ordered PbS0.75Te0.25 (space group #166) by DFT-LDA => unit-cell volume (hexagonal axes) 629.7 Å³, number of atoms in the cell 24
PtHfS2Se2 (space group #12) by rVV10 => volume of the unit cell 279.1 Å³, number of atoms in the cell 12
SnGeSe4 (space group I-4) by PET-OMat-S (machine-learned potential) (remark: doubtful: it relaxed to a cell whose proportions differ from the given one's by over 8%) => unit cell volume (12 atoms) 386.9 Å³
CdUNAs (space group #166) by GGA-PBEsol => volume of the unit cell (hexagonal axes) 444.9 Å³, number of formula units Z 6
HgMg3Te4 (space group #115) by r²SCAN+rVV10 => cell volume 269.7 Å³, number of formula units Z 1, volume per atom 33.71 Å³
MgAl2Se4 (space group I422) by PET-OMat-S+D3(BJ) (machine-learned potential) => volume of the unit cell (14 atoms) 316.8 Å³
Ni4Ru (space group #87) by r²SCAN+rVV10 => unit cell volume (Z = 2) 109.4 Å³, volume per atom 10.94 Å³
ZnPt3Sc4 (space group #123) by MACE-MPA-0 (machine-learned potential) => volume of the unit cell (Z = 1) 144.3 Å³
yttrium scandate (space group #194) by GGA-PBE => unit cell volume 137.7 Å³, number of atoms in the cell 10
Na2RuO4 (space group Fd-3m) by r²SCAN => unit cell volume 740.3 Å³, number of atoms in the cell 56
CrTi5Si2 (space group #115) by GGA-PBEsol => conventional cell volume (Z = 1) 114.4 Å³
PtPr (space group #63) by r²SCAN => unit cell volume 197.4 Å³, number of atoms in the cell 8